DFT-PBE run on Ru2CoNiSi8 (C2/m) finished: volume of the conventional unit cell (24 atoms) = 338.1 Å³
DFT-PBEsol run on HfTi3Si4 (Pmmm) finished: unit cell volume (8 atoms) = 118.8 Å³